Q: What does PET-MAD-S 1.6+D3(BJ) (machine-learned potential) give for monoclinic Hf2S3Se [Pm]?
A: The cell volume (6 atoms) is 138.6 Å³.

Q: What does vdW-DF3-opt2 give for beta-Cu2P2O7 [C2/m]?
A: The volume of the unit cell is 246.0 Å³, the number of atoms in the cell is 22 and the volume per atom is 11.18 Å³.

Task: estimate the DFT-LDA result for cubic GaPd2Y [Fm-3m].
Answer: unit cell volume 271.1 Å³ and number of atoms in the cell 16

Task: estimate the PET-OMat-S (machine-learned potential) result for orthorhombic CoV2InH6 [Amm2].
Answer: cell volume 157.8 Å³ and number of atoms in the cell 20

Task: estimate the CHGNet 0.3.0 (machine-learned potential) result for monoclinic HgCu2SiS4 [Pc].
Answer: volume of the conventional unit cell 313.7 Å³ and number of atoms in the cell 16

Task: estimate the HSE06 hybrid DFT result for tetragonal La2NH3 [I-42d].
Answer: cell volume V 384.2 Å³, number of formula units Z 4 and volume per atom 16.01 Å³

Q: What does r2SCAN meta-GGA give for orthorhombic GdCN2F [Cmcm]?
A: The unit cell volume (20 atoms) is 241.2 Å³.

Task: estimate the GGA-PBE result for Nb3W2Mo [P3m1].
Answer: cell volume V (Z = 1) 101.1 Å³